r²SCAN+U run on Ba3NiGe2O8 (P-3m1) finished: energy above hull = 31 meV/atom, density = 5.93 g/cm³
DFT-r2SCAN run on NbCoRuGa (No. 216) finished: plasma frequency = 2.81 eV, rms Fermi velocity = 3.47 ×10⁵ m/s, resistivity times mean free path = 22.3 ×10⁻¹⁶ Ω m²
DFT-r2SCAN run on Ce₃Tl₅ (No. 63) finished: sizes of spin moments (with spin-orbit coupling, Ce) = 1.05 μB
DFT-r2SCAN run on Mn₄Fe₄Co (No. 139) finished: density of states within about 0.2 eV of the Fermi level = 0.762 states/eV per atom, spin polarisation near the Fermi level = 50.59 %, largest spin moment on one atom = 2.196 μB
DFT-r2SCAN run on TbAuGe (No. 186) finished: states at the Fermi level = 0.13 per eV per atom
r²SCAN+rVV10 run on C₁₇H₁₄Cu₂I₂NP (No. 2) finished: computed band gap = 1.73 eV
DFT-r2SCAN run on LiCeSi₂ (No. 62) finished: electrons per atom (filled shells, Ce 5d) = 2.3, band centre from the Fermi level (filled shells, Ce 5d) = -2.50 eV, electrons per atom (filled shells, Ce 4f) = 1.1, band centre from the Fermi level (filled shells, Ce 4f) = -0.37 eV, electrons per atom (filled shells, Si 3p) = 3.0, band centre from the Fermi level (filled shells, Si 3p) = -2.97 eV
DFT-r2SCAN run on Ba₃Sr₂Ca₄ (No. 12) finished: bulk modulus = 12 GPa
r²SCAN+rVV10 run on ordered ScBr₀.₅Cl₁.₅ (No. 12) finished: exfoliation energy = 12.8 meV/Å², exfoliation energy = 48 meV/atom, layer ionisation energy = 4.21 eV, layer electron affinity = 3.83 eV
DFT-r2SCAN run on Y₆GaP₂Se₃ (No. 12) finished: volume = 24.0 Å³ per atom
DFT-r2SCAN run on SrTiRuO₆ (No. 3) finished: volume = 13.6 Å³ per atom
r²SCAN+rVV10 run on Sn₂OF₂ (No. 12) finished: energy above hull = 83 meV/atom, cohesive energy = 4.28 eV/atom, density = 5.38 g/cm³, formation energy with spin-orbit coupling = -1.959 eV/atom [experiment: density = 5.11 g/cm³ (single crystal, measured density)]